With DFT-r2SCAN, we obtain for Cr4Rh2Ir3 [C2/m] a calculated electronic band gap of 0.00 eV.
Calculations on Ba₈AgO₂ [C2/c] with r2SCAN+rVV10 yield an Ag atomic magnetic moment μ(Ag) of -0.04 μB.
With HSE06+SOC, we obtain for conduction electrons in BaMg₂Sb₂ [P3̄m1] an absolute Seebeck coefficient S(T = 900 K) at doping level N = 1e+18 cm⁻³ of -652 μV K⁻¹, an absolute Seebeck coefficient S(T = 900 K) at doping level N = 1e+19 cm⁻³ of -460 μV K⁻¹, an absolute Seebeck coefficient S(T = 900 K) at doping level N = 1e+20 cm⁻³ of -266 μV K⁻¹ and an absolute Seebeck coefficient S(T = 900 K) at doping level N = 1e+21 cm⁻³ of -97 μV K⁻¹.
Calculations on Ag₃OsI₂F₆ [C2/m] with r2SCAN shifted to the HSE06 gap yield a calculated absorption edge offset above E_g of 0.08 eV, a photon energy hν at the 10 per micron onset of direct absorption of 4.83 eV, a linear absorption coefficient (direct transitions, 589 nm) of 2.2 per μm and a η_max of an ideal 0.5 μm thick solar cell (direct transitions only) of 20.7 %.